Calculated properties

Within r²SCAN, WNi₁₄Cu (space group P4/mmm) is found to have a m(W) of -0.07 μ_B and a m(Cu) of 0.03 μ_B.

Ba3NiRuIrO9 (space group P-3m1) was studied in r2SCAN+U, where its m(Ru) equals 1.42 μ_B and its m(Ir) equals -0.71 μ_B.

Y₂Ni₁₅Ir₂ (space group R3̄m) was studied in r²SCAN, where its m(Y) equals -0.08 μ_B and its m(Ir) equals 0.59 μ_B.

Within r2SCAN+U, TlU(PO₄)₂ (space group P3̄m1) is found to have a m(U) of 0.89 μ_B.